compound & symmetry & theory & calculated band gap [eV] \\
\hline
Li$_2$ClBr & P$\bar{4}$m2, #115 & HSE & 6.32 \\